Computed values

At the DFT (r2SCAN) level, Mg2MoB6 (P6/mmm) shows a bulk modulus K of 199 GPa.
According to DFT (r2SCAN), ScHf2Fe9 (R-3m) has a bulk modulus K of 151 GPa.
At the DFT (PBEsol) level, monoclinic CsGeF3 (P21/m, monoclinic) shows a bulk modulus K of 14 GPa.
At the DFT (r2SCAN) level, hexagonal Pd-Hf-Ga compound Pd2HfGa (P63/mmc, hexagonal) shows a bulk modulus K of 168 GPa.
At the DFT (r2SCAN) level, rhombohedral Ga2SiS (R3m, rhombohedral) shows a bulk modulus K of 66 GPa.
At the DFT (r2SCAN) level, monoclinic scandium platinum germanide (Sc6Pt5Ge) (P2/m, monoclinic) shows a bulk modulus K of 135 GPa.
According to hybrid DFT (HSE06), hexagonal Ta-V compound Ta4V3 (P6/mmm, hexagonal) has a bulk modulus K of 212 GPa.
At the DFT (r2SCAN) level, cubic Cu-Ag-Au-Ga compound CuAgAuGa (F-43m, cubic) shows a bulk modulus K of 129 GPa.
At the DFT (PBEsol) level, tetragonal lanthanum platinum antimonide (LaPtSb) (I41md, tetragonal) shows a bulk modulus K of 104 GPa.
At the MACE-MPA-0 (machine-learned potential) level, monoclinic Mg-Hf-Au compound Mg5HfAu6 (C2/m, monoclinic) shows a bulk modulus K of 77 GPa.
At the DFT (r2SCAN) level, cubic V-W-Ru compound V2WRu (Fm-3m, cubic) shows a bulk modulus K of 269 GPa.
According to PET-MAD-S 1.6 (machine-learned potential), orthorhombic Ca-In-Al compound Ca3In2Al (Cmmm, orthorhombic) has a bulk modulus K of 36 GPa.
According to DFT (r2SCAN), Sc2Cu2Al (P4/mbm) has a bulk modulus K of 99 GPa.
At the DFT (r2SCAN) level, CuZnAuF6 (C2/c) shows a bulk modulus K of 66 GPa.
At the r²SCAN+rVV10 level, W3TeSe5 (P-62m) shows a bulk modulus K of 48 GPa.
According to DFT (r2SCAN), clinopyroxene zinc metasilicate (C2/c, monoclinic) has a bulk modulus K of 87 GPa. Experiment gives it a bulk modulus of 75 GPa (clinopyroxene HT-C2/c).
According to r²SCAN+rVV10, tetragonal La5CSe4 (I4, tetragonal) has a bulk modulus K of 75 GPa.
At the revPBE level, cobalt triphosphide skutterudite shows a bulk modulus K of 143 GPa. As measured, CoP3 (Im-3) has a bulk modulus of 152 GPa (skutterudite).
At the MACE-MPA-0 (machine-learned potential) level, CsTiI3 (P63/mmc) shows a bulk modulus K of 15 GPa.
According to r²SCAN+rVV10, monoclinic YSb3S6 (P21/m, monoclinic) has a bulk modulus K of 35 GPa.
At the DFT (r2SCAN) level, FeCo5Al4 (R-3m) shows a bulk modulus K of 184 GPa.
At the DFT (r2SCAN) level, Y3ZrZn4 (P4/mmm) shows a bulk modulus K of 74 GPa.
According to DFT (r2SCAN), tetragonal cobalt manganese germanide (Co2MnGe) (P4/mmm, tetragonal) has a bulk modulus K of 208 GPa.
At the DFT (r2SCAN) level, tetragonal Ag-In-Bi compound Ag2In2Bi (P4/mbm, tetragonal) shows a bulk modulus K of 59 GPa.
At the SevenNet-l3i5 (machine-learned potential) level, trigonal lutetium aluminum silicide (LuAlSi2) (P-3m1, trigonal) shows a bulk modulus K of 85 GPa.
According to DFT-LDA, BaCaO2 (P4/mmm) has a bulk modulus K of 99 GPa.
According to DFT (r2SCAN), cubic Ta-W compound TaW7 (Im-3m, cubic) has a bulk modulus K of 309 GPa.
According to DFT (r2SCAN), monoclinic ytterbium phosphide (YbP5) (P21/m, monoclinic) has a bulk modulus K of 52 GPa.
According to MACE-MPA-0 (machine-learned potential), hexagonal Sc4SnC2Sb (P-6m2, hexagonal) has a bulk modulus K of 86 GPa.
At the DFT (PBEsol) level, monoclinic Ti-Ir-Al compound Ti2IrAl5 (C2/m, monoclinic) shows a bulk modulus K of 136 GPa.
According to DFT (r2SCAN), monoclinic Ti-Pd-Au compound Ti2Pd3Au2 (C2/m, monoclinic) has a bulk modulus K of 167 GPa.
According to DFT (r2SCAN), hexagonal La-Co-In compound La3CoIn (P63/mmc, hexagonal) has a bulk modulus K of 43 GPa.